{"formula": "NbNi₁₅Sb₄", "sg": "P4/mmm, tetragonal", "xc": "r2SCAN meta-GGA", "net moment [μB/formula unit]": 2.24}
{"formula": "UCuSn", "sg": "P6₃/mmc, hexagonal", "xc": "LDA (VWN)", "remark": "other calculations of this phase find no net moment", "total spin moment per formula unit [μB]": 2.36}
{"formula": "HfZrVTe₆", "sg": "R3, rhombohedral", "xc": "r2SCAN+D3(BJ)", "remark": "another spin order may be lower", "net magnetic moment [μB/formula unit]": 1.71}
{"formula": "La₃Sn", "sg": "P6₃/mmc, hexagonal", "xc": "r2SCAN meta-GGA", "total spin moment [μB per formula unit]": 0.00}